Task: estimate the r2SCAN+rVV10 result for the ReBaF₆ (112̄0) surface (space group R3̄m) (3.7 Å thick film).
Answer: valence band maximum below the vacuum level 5.68 eV

Task: estimate the DFT-PBEsol result for the (010) surface of HgZnS2 (space group Pmn21) (8.0 Å film).
Answer: valence band maximum below the vacuum level 5.73 eV

Q: What does DFT-r2SCAN give for the Ge₄Si₅O₁₈ (203) surface (space group C2)?
A: The valence band maximum below the vacuum level is 8.25 eV.

Task: estimate the DFT-HSE06 result for the Pd₃P₂S₈ (0001) surface (space group P3̄m1) (terminated by S over P, from the bulk band edges).
Answer: valence band maximum below the vacuum level 7.16 eV

Task: estimate the DFT-PBEsol result for the TaN (110) surface (space group I4₁md) (5.1 Å thick film).
Answer: valence band maximum below the vacuum level 3.30 eV

Q: What does DFT-HSE06 give for the CdCu₂GeTeSe₃ (110) surface (space group Cm) (terminated by half a plane of Te over Cd, from the bulk band edges)?
A: The valence band maximum below the vacuum level is 4.98 eV.

Task: estimate the DFT-r2SCAN result for the V₂Ca₂O₇ (001) surface (space group P1̄) (terminated by O over O and O, from the bulk band edges).
Answer: valence band maximum below the vacuum level 8.57 eV

Q: What does PBE0@PBE give for the beta-cristobalite-type GeO₂ (110) surface (space group I4̄2d) (7.2 Å thick film)?
A: The valence band maximum below the vacuum level is 9.87 eV.

Task: estimate the DFT-r2SCAN result for the AuLaOSe (111) surface (space group Cmme) (terminated by half a plane of Au over Se, from the bulk band edges).
Answer: valence band maximum below the vacuum level 5.07 eV

Task: estimate the r2SCAN+rVV10 result for the PbPo (110) surface (space group Fm3̄m) (terminated by half a plane of PbPo over PbPo, from the bulk band edges).
Answer: valence band maximum below the vacuum level 4.66 eV

Q: What does r2SCAN+rVV10 give for the (100) surface of SbAsTe3 (space group C2/m)?
A: The valence band maximum below the vacuum level is 5.02 eV.

Q: What does DFT-HSE06 give for the (105) surface of tetragonal BaO2 (space group I4/mmm) (ending in half a plane of BaO2 over BaO2, from the bulk band edges)?
A: The valence band maximum below the vacuum level is 4.71 eV.

Q: What does DFT-r2SCAN give for the Bi₂GeO₅ (310) surface (space group Cmc2₁)?
A: The valence band maximum below the vacuum level is 6.40 eV.

Q: What does r2SCAN+U give for the CoSrF₅ (100) surface (space group C2/c) (terminated by F over F and SrCoF, from the bulk band edges)?
A: The valence band maximum below the vacuum level is 9.02 eV.

Task: estimate the DFT-r2SCAN result for the ordered CuIn₀.₅Ga₀.₅Se₂ (101) surface (space group I4̄) (terminated by Cu over Se, from the bulk band edges).
Answer: valence band maximum below the vacuum level 5.04 eV

Task: estimate the DFT-HSE06 result for the SrTeO₃·H₂O (100) surface (space group P2₁/c) (terminated by H over O, from the bulk band edges).
Answer: valence band maximum below the vacuum level 7.09 eV

Task: estimate the r2SCAN+rVV10 result for the rhombohedral YOCl (0001) surface (terminated by Cl over Y, from the bulk band edges).
Answer: valence band maximum below the vacuum level 8.23 eV

Task: estimate the DFT-r2SCAN result for the MgSrSbF (100) surface (space group P4/nmm) (terminated by MgSrSbF over MgSrSbF, from the bulk band edges).
Answer: valence band maximum below the vacuum level 3.94 eV

Task: estimate the r2SCAN+rVV10 result for the ReCd₄Na₅O₁₀ (151) surface (space group C2/m).
Answer: valence band maximum below the vacuum level 4.69 eV

Q: What does r2SCAN+D3(BJ) give for a freestanding sheet of ordered InTe₀.₁₂₅S₀.₂₅Se₀.₆₂₅ (space group Pm) (thickness 1 layer) (remark: doubtful)?
A: The valence band maximum below the vacuum level is 6.06 eV.

Q: What does r2SCAN+U give for the CaFe₂P₄O₁₄ (011̄) surface (space group P1̄) (terminated by 2 O over O, from the bulk band edges)?
A: The valence band maximum below the vacuum level is 8.30 eV.

Q: What does r2SCAN+D4 give for the (001) surface of Bi2OS2 (space group P4/nmm)?
A: The valence band maximum below the vacuum level is 5.11 eV.

Task: estimate the DFT-r2SCAN result for the WTbSrKO₆ (100) surface (space group F4̄3m) (remark: 4f levels left out).
Answer: valence band maximum below the vacuum level 4.57 eV

Q: What does DFT-HSE06 give for the KAl₂(PO₄)₂(OH)·4H₂O (010) surface (space group Pba2) (terminated by O over H, O (out of OH), H (out of OH) and O, from the bulk band edges)?
A: The valence band maximum below the vacuum level is 8.19 eV.

Q: What does DFT-HSE06 give for the (10-2) surface of Ag2F5 (space group P-1) (ending in F over F and F, from the bulk band edges)?
A: The valence band maximum below the vacuum level is 9.36 eV.

Task: estimate the r2SCAN+rVV10 result for the IrNaSe₂ (0001) surface (space group R3̄m).
Answer: valence band maximum below the vacuum level 2.23 eV

Task: estimate the DFT-r2SCAN result for the BeLiAs (101) surface (space group P4/nmm) (terminated by Li over Be, from the bulk band edges).
Answer: valence band maximum below the vacuum level 3.45 eV

Task: estimate the SOGGA result for a Se-on-Te substitution (site 2 of 3) in a sheet of ordered MoS₀.₅Te₁.₅ (1 out of 18) (remark: doubtful).
Answer: valence band maximum below the vacuum level 5.20 eV

Task: estimate the HSEsol result for the VZnO₃ (010) surface (space group Cmcm) (20.3 Å thick film).
Answer: valence band maximum below the vacuum level 7.04 eV

Task: estimate the DFT-PBEsol result for the LaBa₂As₂Cl (0001) surface (space group P3̄m1).
Answer: valence band maximum below the vacuum level 3.65 eV

Task: estimate the DFT-r2SCAN result for the (11-23) surface of HoAl3(BO3)4 (space group R32) (ending in 3 O over B, from the bulk band edges) (remark: 4f levels left out).
Answer: valence band maximum below the vacuum level 7.63 eV

Task: estimate the DFT-r2SCAN result for the apatite-type Y₂Pb₃Si₃O₁₂ (101̄1) surface.
Answer: valence band maximum below the vacuum level 6.52 eV